With r2SCAN, we obtain for Ag2BiTeO6 (R-3) a hull distance of 77 meV atom⁻¹, a cohesion energy of 3.50 eV per atom, an electronic density of states at the Fermi level N(E$_{F}$) of 0.44 per eV per atom, a band-structure Sommerfeld coefficient γ$_{band}$ of 10.3 mJ/(mol K²), a theoretical density of 8.08 g/cm³ and an energy of formation including the spin-orbit interaction of -0.709 eV per atom.